Within r²SCAN, NiZn3 [I4/mmm] is found to have a total spin moment per formula unit of 0.00 μB. Within r2SCAN+rVV10, Tb6DyTe8 [Fm-3m] (remark: 4f moments left out) is found to have a total spin moment per formula unit of 0.00 μB. Within mBEEF, RuCo3Ni4Ge4 [P3m1] (remark: another spin order may be lower) is found to have a total spin moment per formula unit of 3.70 μB. VRu2Si [Fm-3m] was studied in DFT-LDA (remark: not the ground state), where its total spin moment per formula unit equals 0.40 μB. IrCo2Ni [P4/mmm] was studied in WC (remark: another spin order may be lower), where its total spin moment per formula unit equals 3.96 μB. InAsTe3 [P21/m] was studied in r2SCAN+rVV10, where its total spin moment per formula unit equals 0.00 μB. Within r2SCAN+rVV10, TcRhSb2 [Pmn21] is found to have a total spin moment per formula unit of 0.00 μB. CdS [P63/mmc] was studied in r2SCAN+rVV10, where its total spin moment per formula unit equals 0.00 μB. Within GGA-PBE, Pt7FeNi8 [Fmmm] (remark: another spin order may be lower) is found to have a total spin moment per formula unit of 10.88 μB. Gd6Ga2CO [Fm-3m] was studied in GGA-PBEsol (remark: another spin order may be lower), where its total spin moment per formula unit equals 42.82 μB. Within r²SCAN, double perovskite Sr2CrSbO6 [C2/m] is found to have a total spin moment per formula unit of 0.00 μB. KTe4 [P21/c] was studied in r²SCAN, where its total spin moment per formula unit equals 0.00 μB.